Calculated properties

r2SCAN gives ordered Sr0.75Ca0.25TiO3 (space group Pm) an electronic permittivity by r2SCAN of 5.46.
r²SCAN+U gives CrPtCoO6 (space group C2/c) an energy of formation of -1.15 eV/atom.
r²SCAN+rVV10 and r²SCAN gives GaSiAsSe (space group P3m1) (remark: signs depend on the cell's orientation) a piezoelectric strain coefficient (d15) of 4.3 pC/N, a piezoelectric strain coefficient (d22) of 0.0 pC/N, a piezoelectric strain coefficient (d31) of 0.5 pC/N and a piezoelectric strain coefficient (d33) of -0.7 pC/N.
r2SCAN predicts that NiInGa4 (space group P21/m) has a nearest neighbours (Ni–Ga) of 2.38 Å, a nearest neighbours (Ni–In) of 2.64 Å and a nearest neighbours (Ga–Ga) of 2.68 Å.
r2SCAN gives Hf2IrCu (space group P4/mmm) a states at the Fermi level of 0.70 per eV per atom.
r²SCAN+rVV10 shifted to the HSE06 gap predicts that TlRb2As (space group P2_1/m) has a computed onset above band gap of 0.01 eV, an onset of direct absorption at 10 per μm of 1.58 eV, a direct absorption at 589 nm of 24 per μm and an efficiency of an ideal solar cell 0.5 μm thick by direct absorption of 30.1 %.
r2SCAN gives BaNd2PtO5 (space group P4/mbm) a shear modulus of 57.8 GPa, a Young's modulus of 152 GPa, a Poisson ratio of 0.31, a density of 8.53 g/cm³, a hydrostatic bulk modulus of 137 GPa and a universal anisotropy index of 0.28.
r2SCAN predicts that a (111) slab of Heusler BiPd2Y (outermost layer a half-occupied layer of Bi, subsurface Pd) has a work function of 4.48 eV.
Experimentally, Mo6TlO17 (P-3m1) has a band gap of 0 eV (metallic, no gap). HSE06 gives purple bronze Mo6TlO17 a computed band gap of 0.00 eV.
r²SCAN+rVV10 gives amorphous (Al2O3)0.25(MgO)0.387(SiO2)0.362 (remark: a learned potential made the glass) a mean Born charge (Al) of 2.71 e, a mean Born charge (Mg) of 2.05 e, a mean Born charge (O) of -1.75 e and a mean Born charge (Si) of 3.05 e.
r²SCAN+rVV10 gives a (21-31) slab of AgCs3Se2 (space group R-3c) (remark: may be polar) a surface energy of 0.31 J/m2.
r2SCAN predicts that rubidium lithium molybdate (space group Cc) (remark: signs depend on the cell's orientation) has a piezoelectric stress coefficient (e31) of -0.13 C/m², a piezoelectric stress coefficient (e32) of -0.11 C/m², a piezoelectric stress coefficient (e33) of 0.24 C/m² and a piezoelectric stress coefficient (e35) of 0.12 C/m².
SevenNet-l3i5 (machine-learned potential) predicts that rubidium hydrosulfide (space group Cmcm) (-2% biaxial strain in the (001) plane) has an energy relative to the unstrained cell of 1.576 meV/atom and a mean in-plane stress, positive in tension of -0.460 GPa.
r2SCAN predicts that TlBS3 (space group P21/c) (at 300 K) has a frequency below which heat is carried (50%) of 187 cm-1 and a frequency below which heat is carried (90%) of 273 cm-1.
r²SCAN+rVV10 predicts that thallium hexachlorostannate (space group Fm-3m) has an electrons per atom (filled shells, Tl 6s) of 2.0, a band centre from the valence band top (filled shells, Tl 6s) of -2.46 eV, an electrons per atom (filled shells, Tl 6p) of 0.7, an electrons per atom (filled shells, Sn 5s) of 1.0, a band centre from the valence band top (filled shells, Sn 5s) of -7.72 eV and an electrons per atom (filled shells, Sn 5p) of 1.8.
Experimentally, Ta2C (P-3m1) has a thermal conductivity of 36 W/(m K) (ceramic, 293 K, pressed and sintered). r2SCAN gives α-Ta2C (space group P-3m1) (at 300 K) (remark: metallic, and in good metals electrons carry most of the heat; the lattice part leaves out scattering by electrons, so may be too high) an electronic thermal conductivity by Wiedemann Franz at 300 K of 52 W/(m K), a lattice thermal conductivity of 230 W/(m K), an isotopically pure lattice thermal conductivity of 230 W/(m K), a lattice thermal conductivity in 100 nm grains of 52 W/(m K), a lattice thermal diffusivity of 98 mm²/s, an isochoric heat capacity of 2.38 MJ/(m³ K) and a heat capacity weighted anharmonic linewidth percent of frequency of 0.072.
r2SCAN predicts that barium magnesium pyrophosphate (space group P2_1/c) has a hole mass (along a) of 6.8 m_e and a hole mass (along b) of 30 m_e.
r2SCAN gives a neutral Fe vacancy in MnFeGe (space group P-3m1) (Fe-rich) a defect formation energy of -0.24 eV.
PET-MAD-S 1.6 (machine-learned potential) gives ZnHfN2 (space group I-42d) a lowest optical phonon at the zone centre (negative if imaginary) of 136.9 cm⁻¹.
r²SCAN + SOC gives AgAcF4 (space group P4/mmm) a valence spin splitting of 0.00 meV, a valence spin splitting coefficient α of 0.00 eV Å, a conduction spin splitting of 0.00 meV and a conduction spin splitting coefficient α of 0.00 eV Å.
r2SCAN predicts that V8Cr2Co (space group C2/m) has a resistivity times mean free path along worst axis of 11.9 ×10⁻¹⁶ Ω m².
r2SCAN predicts that ZrIr2Pd (space group P4/mmm) (on the lattice of ZrIr2Ni) has a lowest optical phonon at the zone centre (negative if imaginary) of 142.8 cm⁻¹, a resistivity from phonons at 300 K (in the basal plane) of 7.994 μΩ cm, a resistivity from phonons at 300 K (along c) of 9.413 μΩ cm, an electron-phonon coupling constant λ of 0.258 and an electrons' mean free path at 300 K of 12.78 nm.
r²SCAN+rVV10 gives SnO2 (110) [P4_2/mnm] with a RuIn3 (101) [P4_2/mnm] overlayer a work of separation of 1.51 J/m², a shortest distance across of 2.20 Å and an interface dipole of -1.93 eV.
r²SCAN+rVV10 gives amorphous (Ta2O5)0.6(Nb2O5)0.3(Y2O3)0.1 (remark: a learned potential made the glass) a Cahill-Pohl minimum thermal conductivity at 300 K of 0.74 W/(m K), a Cahill-Pohl minimum thermal conductivity at high temperature of 0.79 W/(m K), a longitudinal speed of sound of 3.99 km/s and a transverse speed of sound of 2.17 km/s.